Computed values

## tetragonal cesium gallium fluoride CsGaF4 (P4/mmm)
r2SCAN results
magnetic moment: 0.00 μB per atom

## orthorhombic MnBrCl (P212121)
r2SCAN+U+rVV10 results
magnetic moment: 0.00 μB per atom

## trigonal iron zirconium chloride FeZrCl6 (P-31c)
r2SCAN+U results
remark: the magnetic order is undecided
magnetic moment: 0.00 μB per atom

## orthorhombic cesium selenide Cs2Se2 (Immm)
r2SCAN+rVV10 results
magnetic moment: 0.00 μB per atom

## monoclinic AsBr2Cl5 (P21)
r2SCAN+D4 results
magnetic moment: 0.00 μB per atom

## monoclinic dicalcium phosphate (C2)
r2SCAN results
magnetic moment: 0.00 μB per atom

## monoclinic Co2TeSe3 (Pc)
r2SCAN results
magnetic moment: 0.33 μB per atom

## orthorhombic tungsten manganese boride W3MnB4 (Imm2)
PBEsol results
magnetic moment: 0.00 μB per atom

## tetragonal tantalum iron boride Ta2FeB2 (P4/mbm)
PBE results
magnetic moment: 0.00 μB per atom

## tetragonal intermetallic Mn2CoZn2 (I4/mmm)
r2SCAN results
magnetic moment: 0.00 μB per atom

## Sr2HgWO6 (Fm-3m)
HSE06 results
magnetic moment: 0.00 μB per atom

## hexagonal intermetallic Cs2K2AuBi (P-6m2)
r2SCAN+rVV10 results
magnetic moment: 0.00 μB per atom

## triclinic rubidium vanadium oxide RbV2O5 (P1)
r2SCAN+U results
remark: the magnetic order is undecided
magnetic moment: 0.04 μB per atom

## trigonal Li5S2Cl (P3m1)
r2SCAN results
magnetic moment: 0.00 μB per atom

## tetragonal strontium lutetium arsenide Sr2Lu3As3 (I4/mmm)
r2SCAN+rVV10 results
magnetic moment: 0.07 μB per atom

## Rb2VBr4Cl2 (I4/mmm)
r2SCAN+rVV10 results
magnetic moment: 0.00 μB per atom